Calculated properties

[r2SCAN meta-GGA] FeRu3Ta4 [I4/mmm]: volume = 15.4 Å3/atom
[r2SCAN meta-GGA] Ca2FePdN [P4/mmm]: bandwidth of hyperbolic dispersion = 0.00 eV, average interband dielectric loss factor ε″ over the 800–2500 nm band = 20
[r2SCAN meta-GGA] CuLi2O7P2 [C2/c]: maximum phonon frequency = 1255 cm^-1, maximum ω_LO(Γ) = 1245 cm^-1, phonon band centre = 500 cm^-1, equivalent Debye temperature for the first phonon frequency moment = 959 K, largest gap in the vibrational density of states (VDOS) = 103 cm^-1, vibrational energy at 0 K = 93.0 meV/atom
[DFT (PBEsol)] HgAlGaSe2 [C2/m]: mean nearest-neighbour (NN) distance of gallium for a coordination number of 4 = 2.486 Å, mean nearest-neighbour (NN) distance of aluminum for a coordination number of 4 = 2.439 Å